DFT results

crystal, space group, functional, remark, result
LiNbO₃, P4mm, MACE-MPA-0 (machine-learned potential), -, unit cell volume (Z = 1) 67.14 Å³
Ga2AlAs3, I-4m2, PET-OMat-S (machine-learned potential), -, volume of the conventional unit cell 284.6 Å³; number of formula units Z 2
FePd4Au3, P4/mmm, r²SCAN, -, unit-cell volume 125.0 Å³; number of atoms in the cell 8
Ba₂O₆TeZn, Fm3̄m, r²SCAN+rVV10, -, cell volume V (Z = 4) 534.4 Å³; volume per atom 13.36 Å³
Fe₂P₂U, I4/mmm, PBEsol, -, volume of the conventional unit cell 130.1 Å³; number of atoms in the cell 10
BaC6, P63/mmc, r²SCAN+rVV10, -, cell volume (14 atoms) 169.7 Å³
As₄BeGeSiZn, I4̄, Hartree-Fock, -, cell volume V 343.6 Å³; number of formula units Z 2
Al₂Co₃V, P4/mmm, LDA, -, cell volume 66.20 Å³; number of formula units Z 1
Ga₄Zn₃, R3̄, r²SCAN, -, "volume of the conventional unit cell (hexagonal axes, 42 atoms) 704.3 Å³; volume per atom 16.77 Å³"
ErPbRh, P6̄2m, r²SCAN, -, unit cell volume (9 atoms) 191.4 Å³
PTeTh₂, R3̄m, r²SCAN+rVV10, -, unit cell volume (hexagonal axes) 337.6 Å³; number of formula units Z 3
Hf3ZrN4, I4/mmm, PET-OMat-S (machine-learned potential), -, volume of the unit cell 188.3 Å³; number of formula units Z 2; volume per atom 11.77 Å³
Co₃Mn₄Ni, Amm2, PBEsol, -, cell volume V 162.1 Å³; number of atoms in the cell 16; volume per atom 10.13 Å³
Bi₂N, I4₁/amd, HSE06, -, unit cell volume (12 atoms) 253.3 Å³
Sr2RhSe3F, Pca21, r²SCAN, -, unit cell volume (Z = 8) 1322 Å³
F₄MnV, Cmmm, r²SCAN+U, -, unit cell volume (Z = 2) 154.4 Å³
AlO₄Sb, R32, r²SCAN, -, unit-cell volume (hexagonal axes) 729.4 Å³; number of formula units Z 6
In₄N₃P, Pm, r²SCAN, -, volume of the conventional unit cell (Z = 1) 142.4 Å³
AgRuTa₂, I4/mmm, PET-OMAD-S (machine-learned potential), -, cell volume V 127.9 Å³; number of formula units Z 2
Sb₄Te₃, R3̄m, r²SCAN+D4, -, "unit cell volume (hexagonal axes, 42 atoms) 1361 Å³; volume per atom 32.41 Å³"
Fe₂NbO₈Ta, Imm2, PBEsol, not the ground state, conventional cell volume 267.0 Å³; number of formula units Z 2
CoFe₅Ge₆, P2/m, r²SCAN, -, cell volume V 173.5 Å³; number of atoms in the cell 12
In2TeS, Cm, PET-MAD-S 1.6 (machine-learned potential), -, volume of the conventional unit cell 479.3 Å³; number of formula units Z 4
Cs₃I₆KRb₂, C2/m, r²SCAN+rVV10, -, volume of the conventional unit cell 1234 Å³; number of formula units Z 2